Computed values

Calculations on wurtzite ZnS ([0001], [11-20] shear strain component = +6.75%) with DD-r2SCANH yield a calculated bandgap energy of 3.76 eV. In experiments on unstrained ZnS (2H, P63mc), the band gap is 3.91 eV (2 K, gap at Gamma).

Calculations on zinc-blende HgSe (F-43m) with r2SCAN+rVV10 yield a pressure coefficient dω/dp of the highest optical phonon of 5.7 cm-1/GPa, a Grüneisen parameter of the highest-frequency mode of 2.50, a lowest Grüneisen parameter among modes from 50 cm-1 upward of 2.5 and a bulk modulus B of 54 GPa. In the lab, it shows a bulk modulus of 48.3 GPa.

With HSE06 hybrid DFT, we obtain for a Zr–S defect pair (Zr_Si–S_O) in alpha-quartz SiO2 (P3_221, No. 154) a M_tot (q = +1) of 1 Bohr magnetons, a M_tot (q = 0) of 0 Bohr magnetons and a M_tot (q = -1) of 1 Bohr magnetons.

Calculations on orthorhombic VMnMg2N4 (Pmn2_1, No. 31) with HSE06 hybrid DFT yield a calculated bandgap energy of 0.00 eV.